Simulation summary

- wurtzite AlN (P63mc), O on N's site next to interstitial N: DFT-HSE06 metastable ε(0/-1) − Ev 3.96 eV, metastable Ec − ε(0/-1) 1.64 eV